Computed values

Formula	Symmetry	Functional	Majority-minus-minority spin polarisation of the current [%]	Minimum plasma frequency over all directions [eV]	Largest principal value of the plasma frequency tensor [eV]	ρλ figure of merit [10⁻¹⁶ Ω m²]	Resistivity times electron mean free path along the axis where the product is smallest [10⁻¹⁶ Ω m²]	Resistivity scaling figure of merit ρ_0 × λ (worst axis) [10⁻¹⁶ Ω m²]
Sn2BiSb4	R-3m	r2SCAN	0.00	8.38	8.60	9.3	9.1	9.4
NiAl4	Imma	r2SCAN	0.00	2.87	4.73	22.7	16.7	36.3
TiMoN2	Pmmn	r2SCAN	0.00	2.16	2.38	33.6	30.3	39.3
ordered Hf0.5Zr0.5N	P63/mmc	r2SCAN	0.00	1.39	2.35	81.5	54.1	108.9
AuBe2	Fd-3m	r2SCAN	0.00	6.24	6.24	14.8	14.8	14.8
Mg2Co3Si	R-3m	r2SCAN	0.00	3.06	3.09	16.4	16.1	17.0
Pa3Tc2RhSn3	C2/m	r2SCAN	0.00	1.72	2.07	28.8	24.1	32.3